the strontium titanium ruthenium oxide Sr2TiRuO6 [I4/m] was studied in PBE, where its total magnetic moment equals 1.98 μB per formula unit.
Cd2SnGeN4 [I-42m] was studied in r²SCAN+rVV10, where its total magnetic moment per formula unit equals 0.00 μB.
the tantalum niobium chromium nitride Ta2Nb2CrN5 [C2/m] was studied in PBEsol (remark: another spin order may be lower), where its magnetic moment equals 2.52 μB/formula unit.
Within r²SCAN+U, Mo2MgCuBa2F14 [C2/c] is found to have a net magnetic moment of 5.0 μB/formula unit.
the calcium manganese oxide CaMn2O5 [Pmmn] was studied in PBEsol (remark: not the ground state), where its total magnetic moment per formula unit equals 5.98 μB.
the silver gallium sulfide AgGaS2 [P2/m] was studied in r2SCAN, where its net magnetisation per formula unit equals 0.00 μ_B.
the iron silicide Fe3Si [Fm-3m] was studied in PBEsol, where its magnetic moment per formula unit equals 4.82 μB.
Within r2SCAN, NiCr2S4 [C2/m] is found to have a net magnetic moment of 0.00 μB per formula unit.
In2O2IBr [Pmm2] was studied in r²SCAN+rVV10, where its total spin moment equals 0.00 μB/formula unit.
Within r²SCAN+U, the nickel oxide Ni2O3 [R-3c] is found to have a net moment of 6.0 μB/formula unit.
VFe4 intermetallic [I4/mmm] was studied in rVV10 (remark: doubtful; another spin order may be lower), where its net moment per formula unit equals 7.61 μB.
Within r2SCAN, the yttrium zinc nitride Y2Zn3N4 [P21/m] is found to have a total magnetic moment of 0.00 μB per formula unit.
ZnCr2O4 [Fd-3m] was studied in PBEsol (remark: in its own antiferromagnetic order), where its net magnetic moment equals 0.00 μB per formula unit.
Within r2SCAN, EuRhSn2 [Cmcm] is found to have a net magnetisation per formula unit of 7.0 μ_B.
Zr4TiC5 [R-3m] was studied in r2SCAN, where its magnetic moment equals 0.00 μB per formula unit.
Within r2SCAN, the palladium zirconium telluride PdZrTe4 [Pc] is found to have a total spin moment of 0.00 μB per formula unit.
Within r²SCAN+rVV10, the cesium nickel bromide CsNiBr3 [P63/mmc] (remark: other calculations of this phase find no net moment) is found to have a total spin moment of 2.0 μB/formula unit.
the cobalt aluminum silicide Co2AlSi [Immm] was studied in r2SCAN (remark: another spin order may be lower), where its net magnetic moment equals 1.22 μB per formula unit.
Within r2SCAN, the calcium silver oxide CaAg4O3 [P1] (remark: the magnetic order is undecided) is found to have a total magnetic moment of 0.09 μB/formula unit.
the barium lead ruthenium oxide BaPbRu2O6 [I-42m] was studied in PBE (remark: another spin order may be lower), where its net moment per formula unit equals 3.77 μB.
Within r2SCAN, Mn2CaNAs [Cmcm] is found to have a magnetic moment of 0.00 μB/formula unit.
CuGd3SiS7 [P63] was studied in r2SCAN, where its magnetic moment equals 0.00 μB/formula unit.
Within PBEsol+SOC, Co4Ga intermetallic [I4/m] is found to have a magnetic moment of 5.16 μB per formula unit.
Within r2SCAN, the nickel hafnium oxide NiHfO3 [R-3] (remark: other calculations of this phase find no net moment) is found to have a total magnetic moment per formula unit of 2.0 μB.